Simulation summary

| Compound | Space group | Theory | Result |
|---|---|---|---|
| monoclinic In$_{2}$Hf$_{2}$O$_{7}$ | C2/m, #12 | MACE-MPA-0 (machine-learned potential) | unit cell volume (22 atoms) 343.4 Å³ |
| tetragonal MnNiS$_{2}$ | P-4m2, #115 | rev-vdW-DF2 | unit cell volume 64.35 Å³; number of formula units Z 1 |
| tetragonal SrPbCu$_{4}$O$_{4}$ | I-4m2, #119 | DFT (PBEsol) | unit cell volume (Z = 2) 289.5 Å³ |
| NbMo2 | Fd-3m | OFR2 | unit cell volume 404.5 Å³; number of formula units Z 8 |
| trigonal Hg$_{3}$Ti$_{5}$Br$_{10}$ | P3m1, #156 | rev-vdW-DF2 | unit cell volume 429.8 Å³; number of formula units Z 1; volume per atom 23.88 Å³ |
| B1 cesium bromide | - | PBE+D4 | unit cell volume 389.0 Å³; number of atoms in the cell 8 |
| TiIrGe | Pnma | r2SCAN meta-GGA | unit cell volume (Z = 4) 182.9 Å³; volume per atom 15.24 Å³ |
| K2S | Fm-3m | PBE+D3 | unit cell volume (Z = 4) 403.5 Å³; volume per atom 33.62 Å³ |
| monoclinic Sn$_{2}$GeO$_{4}$ | P2$_{1}$, #4 | r2SCAN+rVV10 | unit cell volume 420.3 Å³; number of formula units Z 4 |
| triclinic Pd$_{4}$Se$_{2}$Te$_{3}$S$_{3}$ | P1, #1 | rVV10 | unit cell volume 265.2 Å³; number of formula units Z 1; volume per atom 22.10 Å³ |
| tetragonal Hf$_{5}$Pd | P4/mmm, #123 | HSE06 hybrid DFT | unit cell volume 127.5 Å³; number of atoms in the cell 6 |
| Pb4SnS3Te2 | I4mm | DFT (PBEsol) | unit cell volume 573.1 Å³; number of atoms in the cell 20 |
| LuCu2ScS4 | P3m1 | HSEsol | unit cell volume 147.8 Å³; number of atoms in the cell 8; volume per atom 18.48 Å³ |
| tetragonal tin telluride (SnTe) | I4/mmm, #139 | r2SCAN+rVV10 | unit cell volume (Z = 4) 262.3 Å³ |
| triclinic Nb$_{4}$Ru$_{4}$CN$_{3}$ | P-1, #2 | r2SCAN+rVV10 | unit cell volume (Z = 2) 287.0 Å³; volume per atom 11.96 Å³ |
| GeIBr | Pmmn | r2SCAN+D4 | unit cell volume (Z = 2) 205.0 Å³ |